Simulation summary

Co4Ca3Ge4 [I-43m, cubic] was studied in r²SCAN, where its maximum local moment m_max equals 1.04 μ_B, its net magnetization equals 0.00 T, its Fermi-level spin polarization magnitude equals 0.00 % and its energy by which FM order is favored over the best competing order equals -29 meV per magnetic atom.
Cs4SiBr3 [P-42m, tetragonal] was studied in diffusion Monte Carlo on cohesion (with LDA's fixed nodes), where its E_coh (DMC) equals 3.02 eV per atom.
A selenium vacancy in CdMgSe2 [P3m1, trigonal] (1a (0, 0, 0.63)) was studied in DD-RSH-CAM, where its transition level (2+/0) above E_v equals 1.72 eV and its transition level (2+/0) below E_c equals 1.37 eV.
Within r²SCAN, MnYSi [Pnma, orthorhombic] is found to have a shear modulus of 58 GPa and a Young's modulus E of 142 GPa.